Computed values

formula & symmetry & case & method & remark & result \\
\hline
Pd$_2$AuZn$_3$ & P4/mmm, tetragonal & +1.5% biaxial strain in (001), no Poisson relaxation & r2SCAN & - & ⟨d$_{NN}$⟩ 2.676 Å; shortest Au–X distance (X in the first shell) 2.777 Å; first-shell Au bond distance (max.) 2.995 Å \\
PtCoGe & - & (010) film, about 9 Å thick (on the ordered crystal's own axes), with Ir for the outermost Co & PBEsol & - & ⟨d$_{NN}$⟩ 2.408 Å; thickness t measured between outermost atomic centres 7.880 Å; nearest-neighbor distance between a substituted site and the rest of the film 2.440 Å \\
WAs & I4$_1$md, tetragonal & lattice fixed to that of TaAs & r2SCAN & - & ⟨d$_{NN}$⟩ 2.616 Å; average distance from the W site to its 6 nearest neighbors 2.618 Å \\
HfCrN(100) & P4/nmm, tetragonal & 7.7 Å slab & PBEsol & doubtful & ⟨d$_{NN}$⟩ 2.051 Å; vertical distance between the film's topmost and bottommost nuclei 6.189 Å; minimum interatomic distance 1.996 Å \\